Y2VPO8 in I-4m2 was studied in PET-OMAD-S (machine-learned potential), where its volume of the unit cell (24 atoms) equals 300.9 Å³.